1. Zr2PtAl3 (P3m1): SevenNet-0 (machine-learned potential) volume 18.3 Å³ per atom
2. Zr6WPt (I4/mmm), -0.8% uniaxial strain along [110]: PET-MAD-S 1.6 (machine-learned potential) lowest optical phonon at the zone centre (negative if imaginary) 89.95 cm⁻¹